Computed values

At the r2SCAN+rVV10 with HSE06 band edges level, Bi_i in Bi1 In1 Te2 (No. 160) (remark: further charges may be stable; The perfect crystal gains by a distortion that a defect or a carrier set off in another calculation, so it is probably unstable at 0 K, and these numbers are for the undistorted form) shows a (1+/0) thermodynamic transition level above the valence band edge of 0.15 eV and a (1+/0) thermodynamic transition level below the conduction band edge of 0.00 eV. According to r2SCAN with HSE06 band edges, F_S in Au1 In1 S1 (No. 14) (optimal growth conditions for forming the defect) has an E_f(q = +1, EF = E_VBM) of 0.11 eV, an E_f(q = 0, EF = E_VBM) of 1.48 eV and an E_f(q = -1, EF = E_VBM) of 2.89 eV.